RbGaSbH (P3m1, #156), temperature: 300, bands: hse06, carriers: electrons, doping: 19 by perturbation theory (r2SCAN) → high-frequency dielectric constant used as input to AMSET 8.1
tetragonal TlSe (I4/mcm), temperature: 300, carriers: electrons, doping: 19 by DFT (r2SCAN) → high-frequency dielectric constant used as input to AMSET 10.7
Lu2MgSe4 (R-3m, #166), temperature: 300, bands: hse06, carriers: holes, doping: 19 by perturbation theory (r2SCAN) → high-frequency dielectric constant used as input to AMSET 6.2
Li4MgSeS2 (R3m, #160), temperature: 300, bands: hse06, carriers: holes, doping: 19 by perturbation theory (r2SCAN) → high-frequency dielectric constant used as input to AMSET 4.2
BiAlBr6 (R3, #146), temperature: 300, bands: hse06, carriers: holes, doping: 19 by perturbation theory (r2SCAN) → high-frequency dielectric constant used as input to AMSET 4.2
alpha-PdCl2 by perturbation theory (r2SCAN) → high-frequency dielectric constant used as input to AMSET 5.1
wurtzite-stannite Cu2MgSnS4, temperature: 300, bands: hse06, carriers: holes, doping: 19 by perturbation theory (r2SCAN) → high-frequency dielectric constant used as input to AMSET 7.6
LiZn4GaO6 (C222, #21), temperature: 300, bands: hse06, carriers: electrons, doping: 19 by perturbation theory (r2SCAN) → high-frequency dielectric constant used as input to AMSET 3.9
LiScTe2 (R-3m, #166), temperature: 600, bands: hse06, carriers: electrons, doping: 19 by perturbation theory (r2SCAN) → high-frequency dielectric constant used as input to AMSET 9.2
CaHgO2 (R-3m), temperature: 300, bands: hse06, carriers: holes, doping: 19 by perturbation theory (r2SCAN) → high-frequency dielectric constant used as input to AMSET 3.9
PdGeS3 (C2/m, #12), temperature: 300, bands: hse06, carriers: holes, doping: 19 by perturbation theory (r2SCAN) → high-frequency dielectric constant used as input to AMSET 7.2